Computed values

- TbSF (P6_3/mmc, hexagonal): DFT-PBE crystal density 6.74 g/cm3, energy above the convex hull of competing phases 63 meV atom⁻¹ [observed: TbSF (tetragonal PbFCl type, P4/nmm): density = 7.04 g/cm³ (X-ray density)]
- TlScS2 (P3m1, trigonal): r2SCAN+rVV10 crystal density 5.26 g/cm3, atomisation energy per atom 4.70 eV atom⁻¹
- mattagamite (CoTe2): DFT-PBE crystal density 7.90 g/cm3, energy above the convex hull of competing phases 23 meV atom⁻¹, atomisation energy per atom 3.45 eV atom⁻¹, DOS at EF 0.82 per eV per atom [observed: density = 8 g/cm³ (marcasite, from X-ray cell), cohesive energy = 3.1 eV per atom (marcasite, atomization enthalpy at 298 K, emf cell)]
- Si7P6S2 (P2/m): DFT-r2SCAN crystal density 1.94 g/cm3, energy above the convex hull of competing phases 46 meV atom⁻¹, atomisation energy per atom 4.18 eV atom⁻¹
- Si9Sb (R3m, rhombohedral): r2SCAN+rVV10 crystal density 2.87 g/cm3, energy above the convex hull of competing phases 32 meV atom⁻¹, atomisation energy per atom 4.58 eV atom⁻¹
- Sb3O7(OH) (P1, triclinic): DFT (LDA) crystal density 6.29 g/cm3
- Sc7Ni6Sb7 (I-4m2, tetragonal): DFT-PBE crystal density 6.36 g/cm3, energy above the convex hull of competing phases 13 meV atom⁻¹, atomisation energy per atom 4.71 eV atom⁻¹, DOS at EF 0.09 per eV per atom
- TlAgTe (P2_13, cubic): DFT-r2SCAN crystal density 7.78 g/cm3, atomisation energy per atom 2.62 eV atom⁻¹